DFT results

* Ag4ICl3 [No. 221]: PET-OMAD-S (machine-learned potential) unit cell volume 176.7 Å³, number of formula units Z 1
* VRu3 [P63/mmc]: SevenNet-l3i5 (machine-learned potential) unit cell volume 110.5 Å³, number of atoms in the cell 8
* Cr2CsNSe2 [No. 25]: GGA-PBE unit cell volume 125.7 Å³, number of formula units Z 1, volume per atom 20.95 Å³
* NbAlO4 [No. 30]: Hartree-Fock cell volume V (Z = 2) 119.8 Å³, volume per atom 9.986 Å³
* RhPd2Te2Se [No. 62]: GGA-PBEsol conventional cell volume 469.4 Å³, number of formula units Z 4
* PtMgI6 [No. 162]: optB86b-vdW volume of the conventional unit cell 291.0 Å³, number of formula units Z 1
* Zn5MgO6 [No. 8]: HSE cell volume V 285.8 Å³, number of formula units Z 2
* TiGe3O8 [No. 65]: HSE volume of the conventional unit cell 229.2 Å³, number of formula units Z 2